First-principles data

We ran HSE on Cu2Ti3Nb2O12 in C2 and found that its cell volume is 950.8 Å³ and its number of formula units Z is 4.

When NiCu3Ga4Al4 in P-43m is calculated with r²SCAN, the cell volume (Z = 1) is 184.3 Å³.

We ran GGA-PBEsol on Sc5Ru4In in P4/mmm and found that its cell volume (10 atoms) is 170.8 Å³ and its volume per atom is 17.08 Å³.

When NiMnTi2N4 in P2/c is calculated with r²SCAN, the cell volume (Z = 4) is 333.4 Å³ and the volume per atom is 10.42 Å³.

When AgRbLi2Te2 in P4mm is calculated with ωB97X, the cell volume is 180.0 Å³ and the number of formula units Z is 1.

When SrCuPF in P4/nmm is calculated with GGA-PBEsol, the cell volume (8 atoms) is 133.2 Å³.

We ran GGA-PBE on PdAgCuIn in P3m1 and found that its cell volume (4 atoms) is 68.42 Å³ and its volume per atom is 17.11 Å³.

When ScNi in Pnma is calculated with GGA-PBE, the cell volume (Z = 4) is 132.9 Å³ and the volume per atom is 16.61 Å³.

We ran r2SCAN+SOC on NaLi2LaP2 in P-3m1 and found that its cell volume is 115.1 Å³ and its number of formula units Z is 1.

We ran HSE on NiRhF6 in R-3 and found that its cell volume (hexagonal axes) is 300.1 Å³ and its number of formula units Z is 3.

We ran GGA-PBEsol on Sn2Bi2Te5 in Cm and found that its cell volume (18 atoms) is 605.1 Å³.

When C4H10N2O4 in P21/c is calculated with r2SCAN+D3(BJ), the cell volume is 325.8 Å³ and the number of atoms in the cell is 40.